Calculated properties

At the r²SCAN+rVV10 level, orthorhombic NpAuNaSe3 (Cmcm) shows a band centre from the valence band top (filled shells, Se 4p) of -2.47 eV.